Simulation summary

compound & functional & remark & Born effective charge averaged over Ge atoms [e] & Born effective charge averaged over Se atoms [e] & Born effective charge averaged over Si atoms [e] \\
\hline
a-Ge$_{2}$Si$_{5}$Se$_{3}$ & r2SCAN+rVV10 & a learned potential made the glass & 0.59 & -1.60 & 0.71 \\